DFT results

Compound, Space group, Functional, Density [g/cc], Energy relative to competing phases [meV atom⁻¹], Cohesive energy (E_coh) [eV/atom]
rhombohedral Ba₃Gd₂Lu₂O₉, R3, r2SCAN meta-GGA, 7.51, 0, 6.46